Calculated properties

According to hybrid DFT (HSE06), CaTaO<sub>2</sub>N (space group Pmc2<sub>1</sub>, #26) has a unit cell volume (Z = 4) of 245.2 Å³.
According to DFT (PBEsol), Sr3Hf3Sb2P4 (space group P-1) has a unit cell volume of 289.3 Å³ and a number of formula units Z of 1.
According to PET-OMat-S+D3(BJ) (machine-learned potential), the magnesium zirconium nitride MgZrN<sub>2</sub> (space group R-3m, #166) has a unit cell volume (hexagonal axes) of 135.4 Å³ and a number of formula units Z of 3.
At the rVV10 level, the tin selenide Sn<sub>3</sub>Se<sub>4</sub> (space group C2/m, #12) shows a unit cell volume (Z = 2) of 391.6 Å³ and a volume per atom of 27.97 Å³.
At the DFT (r2SCAN) level, PdRuF6 (space group R-3) shows a unit cell volume (hexagonal axes, Z = 3) of 314.6 Å³.
According to DFT (r2SCAN), the Mo-Co compound Mo<sub>3</sub>Co<sub>5</sub> (space group Cmmm, #65) has a unit cell volume of 192.0 Å³ and a number of atoms in the cell of 16.
According to DFT (r2SCAN), Sr<sub>3</sub>GeBr<sub>2</sub> (space group C2/m, #12) has a unit cell volume of 829.2 Å³, a number of formula units Z of 4 and a volume per atom of 34.55 Å³.
According to DFT (LDA), Au<sub>2</sub>Te<sub>2</sub>S (space group C2/m, #12) (remark: doubtful: it relaxed to a cell whose proportions differ from the given one's by over 8%) has a unit cell volume (20 atoms) of 478.7 Å³.
According to hybrid DFT (HSE06), MgCu2SnSSe3 (space group Cm) has a unit cell volume of 374.5 Å³, a number of formula units Z of 2 and a volume per atom of 23.40 Å³.
At the DFT (PBE) level, PdPtGeSi (space group Pm) shows a unit cell volume of 128.0 Å³ and a number of atoms in the cell of 8.
At the DFT (LDA) level, the yttrium gallium aluminum phosphide YGa<sub>4</sub>AlP<sub>6</sub> (space group P3m1, #156) shows a unit cell volume of 254.0 Å³ and a number of formula units Z of 1.
According to SevenNet-l3i5 (machine-learned potential), the Pt-Zn compound Pt<sub>3</sub>Zn<sub>2</sub> (space group R-3m, #166) has a unit cell volume (hexagonal axes) of 225.3 Å³ and a number of atoms in the cell of 15.
At the DFT (r2SCAN) level, the titanium tantalum tin carbide Ti<sub>3</sub>TaSn<sub>2</sub>C<sub>3</sub> (space group P2<sub>1</sub>/m, #11) shows a unit cell volume (Z = 2) of 254.0 Å³.
According to LAK, Pb<sub>2</sub>Sn<sub>4</sub>Se<sub>3</sub>Te<sub>3</sub> (space group P2/m, #10) has a unit cell volume (12 atoms) of 394.0 Å³.
At the DFT (PBEsol) level, PdAuGa2 (space group P4/mmm) shows a unit cell volume (4 atoms) of 61.80 Å³.
At the DFT (r2SCAN) level, monteponite (CdO) shows a unit cell volume of 105.5 Å³ and a number of formula units Z of 4.